Simulation summary

According to r2SCAN + spin-orbit coupling, negative charge carriers (e⁻) in RbNa₂BO₃ (#59) has a highest power factor over relaxation time (300 K) of 2.9 ×10¹⁰ W/(m K² s), a highest power factor over relaxation time (600 K) of 8.0 ×10¹⁰ W/(m K² s) and a highest power factor over relaxation time (900 K) of 15 ×10¹⁰ W/(m K² s).
According to r2SCAN+rVV10, C16H18Cs2N4O12V2 (P-1) has a computed least direct gap of 1.98 eV.
At the r2SCAN+rVV10 level, iron mononitride (FeN) (#216) shows a density of 5.35 g/cm³, an energy above competing phases of -118 meV/atom and a cohesive energy of 5.05 eV/atom.
At the DFT-r2SCAN level, magnesium silicon phosphide (MgSiP₂) (#33) (remark: signs depend on the cell's orientation) shows a piezoelectric stress coefficient (e15) of -0.18 C/m², a piezoelectric stress coefficient (e24) of -0.08 C/m², a piezoelectric stress coefficient (e31) of -0.17 C/m², a piezoelectric stress coefficient (e32) of -0.21 C/m² and a piezoelectric stress coefficient (e33) of 0.36 C/m².